Ta5Ru6Pt (space group Immm)
functional: r2SCAN
theoretical band gap: 0.00 eV

barium vanadium fluoride (BaVF<sub>6</sub>) (space group P-1)
functional: HSE06
theoretical band gap: 3.28 eV

indium ruthenium oxide (InRuO<sub>4</sub>) (space group P2/c)
functional: r2SCAN
theoretical band gap: 0.91 eV

titanium vanadium selenide (TiVSe<sub>3</sub>) (space group R-3)
functional: HSE06
theoretical band gap: 0.89 eV

Pd<sub>3</sub>Fe<sub>7</sub> intermetallic (space group C2/m)
functional: r2SCAN
theoretical band gap: 0.00 eV

Rh<sub>3</sub>Cu intermetallic (space group R-3m), (11-20) face, film 4.0 angstroms in thickness
functional: LDA
theoretical band gap: 0.00 eV

Sn<sub>3</sub>Zn<sub>3</sub>As<sub>2</sub>P<sub>4</sub> (space group I-42d)
functional: DD-r2SCANH with spin-orbit coupling
theoretical band gap: 1.34 eV

potassium copper cobalt selenide (KCuCoSe<sub>3</sub>) (space group P2<sub>1</sub>/m)
functional: HSE06
theoretical band gap: 0.00 eV

RuBiPb intermetallic (space group Fdd2)
functional: WC
theoretical band gap: 0.00 eV

Ca<sub>2</sub>Ge<sub>7</sub>O<sub>16</sub> (space group P-4b2)
functional: GW (G0W0@r2SCAN)
theoretical band gap: 5.99 eV
expt.: optical gap 5.5 eV (powder, diffuse reflectance)

Mn4SnH2Si4B2O18 (space group P-1)
functional: HSE06
theoretical band gap: 4.54 eV

UAuSb2 (space group P4/nmm)
functional: rVV10
theoretical band gap: 0.00 eV